{"formula": "SrLaNaSSe2", "sg": "Cmcm", "xc": "r2SCAN", "hole effective mass m_h* harmonically averaged over directions [m0]": 0.950}